Simulation summary

[r2SCAN meta-GGA] La2Rh2CuGe3 (space group Amm2), (001) surface, ending in half a plane of La over Ge and 2 Rh: work function = 2.45 eV
[r2SCAN meta-GGA] Rh2 Sb1 Sr2 (space group C2/c, #15): 44 component of the elastic stiffness tensor in Voigt notation = 28.6 GPa, 55 component of the elastic stiffness tensor in Voigt notation = 37.1 GPa, 66 component of the elastic stiffness tensor in Voigt notation = 33.5 GPa, 15 component of the elastic stiffness tensor in Voigt notation = -9.6 GPa, 25 component of the elastic stiffness tensor in Voigt notation = 3.5 GPa, 35 component of the elastic stiffness tensor in Voigt notation = -11.3 GPa